DFT results

With DFT-r2SCAN, we obtain for Ba2Pd6AuSb (space group C2/m) a N_5d(EF) of Ba in states/(eV·Ba atom) of 0.16, a N_4d(EF) of Pd in states/(eV·Pd atom) of 0.22, a N_5d(EF) of Au in states/(eV·Au atom) of 0.079, a N_5s(EF) of Sb in states/(eV·Sb atom) of 0.043 and a N_5p(EF) of Sb in states/(eV·Sb atom) of 0.62.